First-principles data

optB88-vdW run on HfSSe in P3m1 finished: unit cell volume (Z = 1) = 70.73 Å³, volume per atom = 23.58 Å³
MACE-MPA-0 (machine-learned potential) run on Cu3Br2I in I4/mmm finished: unit cell volume (Z = 2) = 255.9 Å³
DFT (r2SCAN) run on Sr3Ni6As4P2 in Immm finished: unit cell volume (Z = 2) = 520.5 Å³
DFT (PBE) run on SrAl2TiO6 in P4/mmm finished: unit cell volume (10 atoms) = 101.1 Å³